DFT results

Compound	Symmetry	Method	Result
MnPd2Te3	No. 12	r2SCAN	cell volume (Z = 4) 583.4 Å³
GaHf2(CN2)N3	No. 187	r2SCAN	cell volume V (9 atoms) 108.3 Å³; volume per atom 12.03 Å³
Zr4NiZn	No. 124	r2SCAN	unit cell volume (12 atoms) 230.2 Å³
NiGeAs	F-43m	PBE	conventional cell volume 198.1 Å³; number of atoms in the cell 12